| compound | space group | system | functional | result |
|---|---|---|---|---|
| SOCl₂ | No. 11 | at 2 GPa | r2SCAN+D3(BJ) | mean atomic volume 20.9 Å3/atom |
| K₂LuInO₄ | No. 10 | - | SevenNet-0 (machine-learned potential) | formation enthalpy -2.22 eV atom⁻¹ |